Computed values

Compound, Symmetry, System, Theory, Remark, Result
La₂Rh₃AgSn₄, "P4̄m2, No. 115", -, DFT-r2SCAN, -, density of states at the Fermi level with spin-orbit coupling 0.68 per eV per atom
HfTiCoIn, "P4mm, No. 99", -, DFT-r2SCAN, -, formation energy from the elements -0.27 eV atom⁻¹
zinc-blende CdTe, -, cadmium divacancy (V_Cd–V_Cd), DFT-HSE06, v_Cd–v_Cd can rearrange into a lower defect, metastable (-1/-2) defect level above the top of the valence band 0.47 eV; metastable (-1/-2) defect level below the bottom of the conduction band 1.04 eV
ordered Hf₁.₅Ti₁.₅Al, "Pmmm, No. 47", -, DFT-r2SCAN, -, mean atoms-in-molecules (AIM) basin volume for Hf 20.2 Å^3; mean atoms-in-molecules (AIM) basin volume for Ti 14.5 Å^3; mean atoms-in-molecules (AIM) basin volume for Al 21.9 Å^3
ScF₃, "R3̄c, No. 167", free holes, HSE06 + spin-orbit coupling, "The holes are so heavy that they may hop rather than move in bands, which the calculation assumes", maximum PF/τ at 300 K 32 ×10¹⁰ W/(m K² s); maximum PF/τ at 600 K 44 ×10¹⁰ W/(m K² s); maximum PF/τ at 900 K 48 ×10¹⁰ W/(m K² s)
Sr₃MnSn₂O₉, "P3̄m1, No. 164", -, r2SCAN+U, -, EFG tensor eigenvalue Vzz for Mn 0.33 ×10²¹ V/m²; quadrupole asymmetry parameter for manganese 0.03; absolute value of the nuclear quadrupole coupling constant of manganese 2.66 MHz; highest-frequency Mn NQR line 0.797 MHz; EFG tensor eigenvalue Vzz for Sn -0.38 ×10²¹ V/m²; quadrupole asymmetry parameter for tin 0.03
SrAg₆Zn₂, "P4/mmm, No. 123", -, DFT-r2SCAN, -, worst-axis ρ0λ 19.0 ×10⁻¹⁶ Ω m²
Li₄ZnN₃H₃, "Imm2, No. 44", -, DFT-HSE06, -, calculated Eg (direct) 3.49 eV; bandgap calculated with spin–orbit coupling (SOC) 3.49 eV